First-principles data

formula, symmetry, system, theory, remark, result
orthorhombic SnB5O7F3, Cmc21, -, r2SCAN, -, E_above_hull 0.0 meV per atom; cohesive energy 6.12 eV atom⁻¹; density ρ 3.24 g/cm³; heat of formation with spin-orbit effects included -2.573 eV atom⁻¹
hexagonal NaCdAs, P-6m2, -, PET-MAD-S 1.6 (machine-learned potential), without LO-TO splitting, highest optical phonon frequency at Γ 212 cm⁻¹
monoclinic La7Zn3, C2/m, -, r2SCAN, "metallic, and in good metals electrons carry most of the heat", "B/G 2.26; longitudinal sound velocity 2.96 km/s; sound velocity vT (shear mode) 1.56 km/s; Debye velocity 1.75 km/s; Debye temperature (ΘD) 167 K; κL,min 0.35 W/m·K"
tetragonal Sr4PtAu, P4/mmm, -, r2SCAN, -, Re εr at 633 nm wavelength -12; imaginary relative permittivity (2nk) at 633 nm 14
tetragonal barium tritelluride, P-421m, mobile electrons, HSE06 + spin-orbit coupling, -, peak relaxation-time-normalized power factor at room temperature 9.7 ×10¹⁰ W/(m K² s); peak relaxation-time-normalized power factor at 600 K 24 ×10¹⁰ W/(m K² s); peak relaxation-time-normalized power factor at 900 K 39 ×10¹⁰ W/(m K² s)
O′3-type Na3Co2SbO6, -, at 300 K, r2SCAN+U, -, lattice thermal conductivity κL of an individual 100 nm crystallite along the a axis 6.1 W/m·K; b-axis lattice thermal conductivity of a single 100 nm grain 5.8 W/m·K; lattice thermal conductivity κL of an individual 100 nm crystallite along the c axis 3.7 W/m·K
GaSnON, Pca21, -, r2SCAN+rVV10, -, largest phonon frequency in the Brillouin zone 702 cm⁻¹; maximum ωLO(Γ) 702 cm⁻¹; average phonon frequency 342 cm⁻¹; first-moment Debye temperature 657 K; largest frequency gap in the phonon band structure 102 cm⁻¹; zero-point energy correction 63.7 meV per atom
tetragonal Mg2B24C, P-4n2, -, r2SCAN, signs depend on the cell's orientation, electro-optic coefficient r13 -0.35 pm/V; electro-optic coefficient r51 -0.33 pm/V
rhombohedral Y3Pt8Au, R3m, -, r2SCAN, -, color coordinate L* 80; a* (CIELAB colour) -4; b* -1; CIELAB chroma 4
Ti7GaN2, Fm-3m, -, r2SCAN, -, interband imaginary permittivity ε″ at 3 eV 16; interband imaginary permittivity ε″ at 5 eV 9.1
hexagonal AlAuB4, P6/mmm, at 12 GPa, LDA, -, average DOS within approximately ±0.2 eV of the Fermi level 0.131 states/eV per atom
trigonal Ca2MgH6, P-3m1, -, DD-RSH-CAM, -, computed band gap 3.43 eV
LiH2PO2, C2/m, holes, HSE06 + spin-orbit coupling, -, Seebeck coefficient S at T = 900 K and doping concentration 1e+18 cm⁻³ 825 μV K⁻¹; Seebeck coefficient S at T = 900 K and doping concentration 1e+19 cm⁻³ 626 μV K⁻¹; Seebeck coefficient S at T = 900 K and doping concentration 1e+20 cm⁻³ 428 μV K⁻¹; Seebeck coefficient S at T = 900 K and doping concentration 1e+21 cm⁻³ 230 μV K⁻¹
rhombohedral BaPb(BO3)2, R-3, -, r2SCAN, -, E_above_hull 0.0 meV per atom; cohesive energy 5.75 eV atom⁻¹; density ρ 5.59 g/cm³; heat of formation with spin-orbit effects included -2.297 eV atom⁻¹
cubic La3SnO, Pm-3m, -, r2SCAN+rVV10, "metallic, and in good metals electrons carry most of the heat", "electronic part of the thermal conductivity (WF law, r2SCAN, 300 K) 17 W/m·K; B/G 2.00; longitudinal sound velocity 4.25 km/s; sound velocity vT (shear mode) 2.32 km/s; Debye velocity 2.59 km/s; Debye temperature (ΘD) 262 K; κL,min 0.57 W/m·K"
Zr3GeO8(001) [I-42m]/BeS(110) [F-43m] heterojunction, -, -, r2SCAN+rVV10 with HSE06 band edges, -, VBO (Zr3GeO8 − BeS) -2.76 eV; CBO (Zr3GeO8 − BeS) -1.12 eV